Calculated properties

Calculations on Ba2CrSbO6 in Fm-3m with r²SCAN+U yield a calculated direct band gap of 1.60 eV and a calculated band gap in the presence of spin-orbit coupling of 1.60 eV. With HSE06, we obtain for GaBa2GeP in P21/m a calculated direct band gap of 0.56 eV and a calculated band gap in the presence of spin-orbit coupling of 0.32 eV.